compound, symmetry, system, functional, remark, result
Ag2Zr(SeO3)2F2, "Cmce, no. 64", "(021) facet, half a layer of Ag2Se4 termination above O, from the bulk band edges", HSE06, -, surface ionization energy 6.67 eV
C12H26O2, P21/c, -, r2SCAN+rVV10, -, distance to the next valence band 0.00 eV
TlYCrBr6, "C2, no. 5", -, r2SCAN+U+rVV10, -, effective density of valence states at 300 K 3.1e+20 per cm³; distance to the next valence band of its spin 0.81 eV; distance to the valence top of the other spin 1.12 eV
NiZrO3, "R-3, no. 148", ε_biax = +0.5% in the (10-10) plane, rigid-ion Morse (force field), without LO-TO splitting, highest zone-center phonon frequency 783 cm⁻¹